## orthorhombic Mg3PbSeTe3 (No. 25)
HSE06 results
calculated Eg (direct): 2.488 eV
hole eff. mass (directional harmonic avg.): 0.711 m_e

## tetragonal Sn2AuNiBa (No. 129)
r2SCAN results
DOS at the Fermi level: 0.52 per eV per atom

## rhombohedral La2SrP (No. 160)
r2SCAN+rVV10 results
absorptive part of the interband relative permittivity at 0.5 eV: 32
absorptive part of the interband relative permittivity at 0.75 eV: 41
absorptive part of the interband relative permittivity at 1 eV: 24
absorptive part of the interband relative permittivity at 1.25 eV: 19
absorptive part of the interband relative permittivity at 1.5 eV: 13
absorptive part of the interband relative permittivity at 2 eV: 7.7

## LiCu2AsS4 (I-42m)
r2SCAN results
√⟨u²⟩ per Cartesian component for Li at 0 K: 0.095 angstrom
√⟨u²⟩ per Cartesian component for Cu at 0 K: 0.054 angstrom
√⟨u²⟩ per Cartesian component for As at 0 K: 0.040 angstrom
√⟨u²⟩ per Cartesian component for S at 0 K: 0.053 angstrom

## orthorhombic C3H20N4S10 (No. 42)
r2SCAN+D3(BJ) results
atomic volume: 13.5 Å³/atom

## IrCu7Zn4 (P-1), 193Ir Mössbauer spectrum
r2SCAN results
Ir Mössbauer isomer shift with respect to iridium metal: -0.29 mm/s

## Zr2TiAl (Fm-3m)
r2SCAN results
C11: 129 GPa
C12: 90.6 GPa
C44: 67.6 GPa

## Na2Po5 (C2/m)
r2SCAN+rVV10 results
avg. Bader vol. (Na): 11.4 Å3
avg. Bader vol. (Po): 45.5 Å3

## skutterudite iridium triantimonide, mobile holes (h⁺)
r2SCAN + spin-orbit coupling results
remark: The undoped crystal's own electrons and holes change the coefficient by 10 μV/K or more up to 10¹⁸ per cm³ at 600 K and up to 10¹⁸ at 900 K, and the second set's often at heavier doping and lower temperature too. Those values hang on the gap, and on giving electrons and holes the same relaxation time. HSE06 gives these bands a gap of 0.70 eV
absolute Seebeck coefficient S(T = 300 K) at doping level N = 1e+18 cm⁻³: 168 μV/K
absolute Seebeck coefficient S(T = 300 K) at doping level N = 1e+19 cm⁻³: 60 μV/K
absolute Seebeck coefficient S(T = 300 K) at doping level N = 1e+20 cm⁻³: 23 μV/K

## monoclinic ReCsCl2F6 (No. 14)
r2SCAN results
formation energy relative to the convex hull: 51 meV per atom
atomisation energy per atom: 3.71 eV/atom
mass per unit volume: 3.97 g cm⁻³
formation energy per atom including spin-orbit coupling: -2.102 eV/atom

## orthorhombic Cr3K2As3 (No. 38)
r2SCAN results
C11: 115 GPa
C12: 9.8 GPa
C13: 8.0 GPa
C22: 57.0 GPa
C23: 15.7 GPa
C33: 57.0 GPa

## monoclinic Hg3Mg3Se2S4 (No. 8)
r2SCAN+SOC results
CBM effective mass: 0.16 m_e

## monoclinic ZnP3O9 (No. 9)
r2SCAN results
root mean square displacement (RMSD) of O along the crystallographic a axis at 298 K: 0.115 angstrom
root-mean-square displacement of oxygen atoms along b at 298 K: 0.121 angstrom
r.m.s. amplitude of thermal vibration of O along the c-axis at T = 298 K: 0.116 angstrom

## orthorhombic Pb2Sr3Ra (No. 26)
r2SCAN results
avg. Bader vol. (Ra): 39.4 Å3
avg. Bader vol. (Sr): 25.3 Å3
avg. Bader vol. (Pb): 68.3 Å3

## tetragonal Ga2La4C (No. 139)
r2SCAN results
DOS at the Fermi level: 0.12 per eV per atom

## La2GeSi (Amm2)
r2SCAN results
bulk-to-shear modulus ratio: 1.63
speed of longitudinal sound waves: 4.49 km s⁻¹
vt: 2.61 km s⁻¹
mean acoustic wave velocity: 2.89 km s⁻¹
Debye temperature: 289 K
lower limit of lattice thermal conductivity: 0.61 W/(m·K)

## cubic RhMnTi2 (No. 225)
r2SCAN results
absorptive part of the interband relative permittivity at 0.5 eV: 46
absorptive part of the interband relative permittivity at 0.75 eV: 29
absorptive part of the interband relative permittivity at 1 eV: 25
absorptive part of the interband relative permittivity at 1.25 eV: 29
absorptive part of the interband relative permittivity at 1.5 eV: 38
absorptive part of the interband relative permittivity at 2 eV: 39

## trigonal Be2CdMgSe4 (No. 156)
PBEsol results
elastic modulus C13: 38.47 GPa
elastic modulus C33: 139.7 GPa
elastic modulus C44: 9.60 GPa
Poisson's ratio (Hill): 0.359
vL (polycrystal): 4.310 km s⁻¹
speed of sound (shear waves, polycrystal): 2.022 km s⁻¹

## C18H18Cl2N2O2 (P-1)
r2SCAN+rVV10 results
hole effective mass along the a axis: 1.1 m_e

## tetragonal PdIr3Ca2Si4 (No. 115)
r2SCAN results
unscreened Drude plasma energy: 4.00 eV
smallest principal Drude plasma energy ħω_p: 2.47 eV
lowest-energy plasmon: 18.51 eV
−Re(ε)/Im(ε) at a wavelength of 633 nm: 0.80
solar-weighted absorptance of an optically thick sample: 35 %
daylight transmission at 10 nm thickness: 36 %

## monoclinic MnMgP4O12 (No. 15)
r2SCAN+U results
formation energy relative to the convex hull: 5 meV per atom
mass per unit volume: 2.97 g cm⁻³

## cubic YLa3O6 (No. 206), lanthanum vacancy diffusion, ion charge: 3, path: the easiest
r2SCAN on a learned potential's paths results
diffusion barrier along a path using only the mobile ion's own lattice sites: 1.93 eV

## rhombohedral Ir3Sc2Ge (No. 166)
r2SCAN results
absorptive part of the interband relative permittivity at 0.5 eV: 62
absorptive part of the interband relative permittivity at 0.75 eV: 67
absorptive part of the interband relative permittivity at 1 eV: 42
absorptive part of the interband relative permittivity at 1.25 eV: 36
absorptive part of the interband relative permittivity at 1.5 eV: 27
absorptive part of the interband relative permittivity at 2 eV: 21

## NaAg3Hg2Ge2S8 (P-4)
r2SCAN results
ionisation energy of a hydrogen-like donor: 14.8 meV
aB* of a hydrogen-like donor: 37.5 angstrom
effective static dielectric constant seen by a point charge: 13.0

## monoclinic SnHgAg2Te2Se2 (No. 5), mobile holes (h⁺)
r2SCAN + spin-orbit coupling results
remark: The undoped crystal's own electrons and holes change the coefficient by 10 μV/K or more up to 10¹⁹ per cm³ at 300 K, up to 10¹⁹ at 600 K and up to 10²⁰ at 900 K, and the second set's often at heavier doping and lower temperature too. Those values, of which some even have their sign reversed, hang on the gap, and on giving electrons and holes the same relaxation time. r2SCAN usually makes a gap too narrow. HSE06 gives these bands a gap of 0.32 eV
absolute Seebeck coefficient S(T = 600 K) at doping level N = 1e+18 cm⁻³: -71 μV/K
absolute Seebeck coefficient S(T = 600 K) at doping level N = 1e+19 cm⁻³: 68 μV/K
absolute Seebeck coefficient S(T = 600 K) at doping level N = 1e+20 cm⁻³: 205 μV/K
absolute Seebeck coefficient S(T = 600 K) at doping level N = 1e+21 cm⁻³: 96 μV/K

## VCoGe (F-43m)
r2SCAN results
remark: signs depend on the cell's orientation
electronic contribution to the electro-optic coefficient r41: -0.91 pm/V

## orthorhombic Pt5RhTa6 (No. 71), neutral rhodium on the tantalum site (RhTa) (next to 6 Pt, 2 Rh and 4 Ta), supercell of 36 atoms
SOGGA results
DOS near EF (about ±0.4 eV): 0.613 states/eV per atom

## NbV14W (Cmmm)
r2SCAN results
K0: 158 GPa

## MnFeCl6 (C2/m)
r2SCAN+U+rVV10 results
CBM effective mass: 2.30 m_e

## tetragonal SnSc4Te3 (No. 139), 119Sn Mössbauer spectroscopy
r2SCAN+rVV10 results
isomer shift (IS) at the Sn site relative to CaSnO3 or SnO2: 1.86 mm/s
ΔEQ(Sn): 0.37 mm/s
electric field gradient (EFG) Vzz at tin nuclei: -4.48 ×10²¹ V/m²
Sn quadrupolar asymmetry parameter ηQ: 0.00

## orthorhombic Ga3AuNb12 (No. 47)
r2SCAN results
4d orbital population per Nb atom (occupied states): 4.3
Nb 4d-band center vs. EF (occupied states): -1.94 eV
5d orbital population per Au atom (occupied states): 9.3
Au 5d-band center vs. EF (occupied states): -5.90 eV
4s orbital population per Ga atom (occupied states): 1.0
Ga 4s-band center vs. EF (occupied states): -7.09 eV

## hexagonal In2Ba (No. 191)
SG4 results
atomic volume: 31.9 Å³/atom